{"formula": "orthorhombic VO(AsO4)", "sg": "Pnma", "case": "(101) surface, O termination above V", "xc": "r2SCAN meta-GGA", "outer atoms move out from slab middle (O) [Å]": -0.06}
{"formula": "Ba2CrS3", "sg": "Pnma", "case": "at 300 K", "xc": "r2SCAN+rVV10", "frequency below which heat is carried in 100 nm grains (50%) [cm-1]": 50, "frequency below which heat is carried in 100 nm grains (90%) [cm-1]": 129}
{"formula": "tetragonal ordered BaMg0.5Zn1.5Pt2", "sg": "P-4m2", "xc": "r2SCAN meta-GGA", "plasma frequency [eV]": 3.81, "rms Fermi velocity [×10⁵ m/s]": 6.04, "resistivity times mean free path [×10⁻¹⁶ Ω m²]": 23.2, "lowest plasma frequency [eV]": 3.12, "highest plasma frequency [eV]": 4.11, "resistivity times mean free path along best axis [×10⁻¹⁶ Ω m²]": 20.3}
{"formula": "rhombohedral Pd8Pt7OsF48", "sg": "R-3", "xc": "r2SCAN0", "calculated band gap [eV]": 2.80}
{"formula": "Y2Pt4AgAl3", "sg": "P-4m2", "xc": "r2SCAN meta-GGA", "mean Bader basin volume (Y) [Å³]": 15.3, "mean Bader basin volume (Pt) [Å³]": 28.2, "mean Bader basin volume (Ag) [Å³]": 19.4, "mean Bader basin volume (Al) [Å³]": 7.6}
{"formula": "monoclinic AgInTeS", "sg": "Cc", "case": "at 300 K", "xc": "r2SCAN+rVV10", "cubic forces at classical thermal displacements percent of harmonic": 23, "four phonon percent of heat carrying phonons scattering": 27, "tunnelling percent of conductivity": 9}
{"formula": "monoclinic Cs2YPuSe4", "sg": "P2/m", "xc": "r2SCAN+rVV10", "energy above hull [meV/atom]": 4, "cohesive energy [eV/atom]": 4.49, "density [g/cm³]": 5.78, "formation energy with spin-orbit coupling [eV/atom]": -1.925}
{"formula": "Fe4Co3Pd", "sg": "I4/mmm", "xc": "MACE-MPA-0 (machine-learned potential)", "remark": "doubtful: it relaxed to a cell whose proportions differ from the given one's by over 8%", "bulk modulus [GPa]": 195}
{"formula": "tetragonal YRh2Sb2", "sg": "P4/nmm", "xc": "r2SCAN meta-GGA", "plasma frequency [eV]": 3.90, "rms Fermi velocity [×10⁵ m/s]": 5.22, "resistivity times mean free path [×10⁻¹⁶ Ω m²]": 17.7, "lowest plasma frequency [eV]": 3.60, "highest plasma frequency [eV]": 4.04, "resistivity times mean free path along best axis [×10⁻¹⁶ Ω m²]": 16.3}
{"formula": "monoclinic KAsSe2", "sg": "Cc", "case": "on the r2SCAN+rVV10 structure", "xc": "LC-ωPBE", "calculated least direct gap [eV]": 6.91}
{"formula": "monoclinic Rb4PuF10", "sg": "C2/m", "xc": "r2SCAN+U", "energy above hull [meV/atom]": 21, "density [g/cm³]": 4.36}
{"formula": "orthorhombic BaZn2O3", "sg": "Immm", "xc": "r2SCAN shifted to the HSE06 gap", "refractive index at 589 nm (along a)": 2.05, "refractive index at 589 nm (along b)": 2.04, "refractive index at 589 nm (along c)": 2.05}